{"compound": "tetragonal ordered TiTa0.5Nb2.5", "space_group": "P4_2/mmc, #131", "method": "r2SCAN", "volume of the unit cell [Å³]": 283.5, "number of atoms in the cell": 16}
{"compound": "orthorhombic SrSi6N8", "space_group": "Imm2, #44", "method": "HSE06", "volume of the unit cell (Z = 2) [Å³]": 351.3}
{"compound": "HfNi2Si2", "space_group": "I4/mmm", "method": "PBEsol", "volume of the unit cell (10 atoms) [Å³]": 132.3}
{"compound": "Heusler SnVNi2", "method": "PET-OMat (a learned potential that was trained on PBE), at its own relaxed structure and not DFT's", "remark": "in space group I4/mmm", "volume of the unit cell [Å³]": 220.5, "number of atoms in the cell": 16, "volume per atom [Å³]": 13.78}
{"compound": "rhombohedral Ni12PdFe2Mn", "space_group": "R-3m, #166", "method": "PET-OMat-S (machine-learned potential)", "volume of the unit cell (hexagonal axes, Z = 3) [Å³]": 544.3, "volume per atom [Å³]": 11.34}
{"compound": "pyrite IrS2", "method": "PET-MAD-S 1.6 (machine-learned potential)", "volume of the unit cell [Å³]": 187.6, "number of formula units Z": 4}
{"compound": "rhombohedral AlZnSbS", "space_group": "R3m, #160", "method": "r2SCAN+rVV10", "volume of the unit cell (hexagonal axes, 12 atoms) [Å³]": 292.6}
{"compound": "HgCmF5", "space_group": "P63/mmc", "method": "r2SCAN", "volume of the unit cell [Å³]": 191.5, "number of atoms in the cell": 14, "volume per atom [Å³]": 13.68}
{"compound": "cubic Tc2TaSi", "space_group": "Fm-3m, #225", "method": "r2SCAN", "volume of the unit cell (Z = 4) [Å³]": 231.2, "volume per atom [Å³]": 14.45}
{"compound": "orthorhombic ordered AuBr0.25Cl0.75", "space_group": "Imm2, #44", "method": "PBE+D3(BJ)", "volume of the unit cell (16 atoms) [Å³]": 407.6}
{"compound": "monoclinic CoZr4Si4", "space_group": "C2/m, #12", "method": "PET-OMat-S (machine-learned potential)", "volume of the unit cell [Å³]": 301.4, "number of formula units Z": 2, "volume per atom [Å³]": 16.75}
{"compound": "monoclinic Mg3Cs2H8", "space_group": "C2/m, #12", "method": "r2SCAN", "volume of the unit cell [Å³]": 436.5, "number of atoms in the cell": 26}
{"compound": "monoclinic MoNpBa2O6", "space_group": "C2/m, #12", "method": "r2SCAN+U", "volume of the unit cell [Å³]": 305.2, "number of formula units Z": 2}
{"compound": "RbLuTe2", "space_group": "R-3m", "method": "LDA", "volume of the unit cell (hexagonal axes, 12 atoms) [Å³]": 398.6, "volume per atom [Å³]": 33.22}
{"compound": "rhombohedral Ga3CoNa4O8", "space_group": "R-3m, #166", "method": "r2SCAN+rVV10", "volume of the unit cell (hexagonal axes) [Å³]": 465.1, "number of atoms in the cell": 48}
{"compound": "monoclinic Al4Se3STe2", "space_group": "C2, #5", "method": "HSE06", "volume of the unit cell (20 atoms) [Å³]": 518.9}
{"compound": "Pt3TeS3Se2", "space_group": "P3m1", "method": "vdW-DF2", "volume of the unit cell [Å³]": 211.7, "number of formula units Z": 1}
{"compound": "orthorhombic GaCuPd3", "space_group": "Cmcm, #63", "method": "r2SCAN", "volume of the unit cell (20 atoms) [Å³]": 278.6, "volume per atom [Å³]": 13.93}
{"compound": "tetragonal Zn2SrSiAs", "space_group": "I4mm, #107", "method": "HSE12s", "volume of the unit cell (10 atoms) [Å³]": 206.1}
{"compound": "Fe", "space_group": "Im-3m", "method": "PBEsol", "volume of the unit cell [Å³]": 21.91, "number of atoms in the cell": 2}
{"compound": "YTiCu", "space_group": "P4/nmm", "method": "PBEsol", "volume of the unit cell [Å³]": 117.3, "number of atoms in the cell": 6}
{"compound": "tetragonal Zn2CdMgO4", "space_group": "I-42m, #121", "method": "r2SCAN+rVV10", "volume of the unit cell [Å³]": 202.6, "number of atoms in the cell": 16}
{"compound": "orthorhombic VC10N2H8F3", "space_group": "I222, #23", "method": "r2SCAN+rVV10", "volume of the unit cell [Å³]": 463.7, "number of atoms in the cell": 48}
{"compound": "monoclinic CoIr2Zr", "space_group": "C2/m, #12", "method": "r2SCAN", "volume of the unit cell (Z = 2) [Å³]": 116.9, "volume per atom [Å³]": 14.61}
{"compound": "cubic Ru2TaTi", "space_group": "Fm-3m, #225", "method": "PET-OMat-S (machine-learned potential)", "volume of the unit cell [Å³]": 244.6, "number of formula units Z": 4}
{"compound": "monoclinic SnGa3CN3", "space_group": "Pm, #6", "method": "PBEsol", "volume of the unit cell [Å³]": 100.5, "number of formula units Z": 1, "volume per atom [Å³]": 12.56}
{"compound": "L10 AlTi", "method": "PBE", "volume of the unit cell (Z = 1) [Å³]": 32.42, "volume per atom [Å³]": 16.21}
{"compound": "tetragonal Ga5Zn3Ca2", "space_group": "P-4m2, #115", "method": "r2SCAN", "volume of the unit cell (10 atoms) [Å³]": 190.0, "volume per atom [Å³]": 19.00}
{"compound": "hexagonal TiSe2", "space_group": "P6_3/mmc, #194", "method": "rev-vdW-DF2", "volume of the unit cell [Å³]": 131.8, "number of formula units Z": 2}
{"compound": "monoclinic Ag2Sb2S3Te3", "space_group": "Cm, #8", "method": "vdW-DF2", "volume of the unit cell [Å³]": 666.0, "number of formula units Z": 2, "volume per atom [Å³]": 33.30}
{"compound": "hexagonal ZnSnS2", "space_group": "P-6m2, #187", "method": "LDA", "volume of the unit cell (Z = 2) [Å³]": 203.1}
{"compound": "tetragonal Ga2AgSc", "space_group": "P4/mmm, #123", "method": "PBEsol", "volume of the unit cell (4 atoms) [Å³]": 68.22}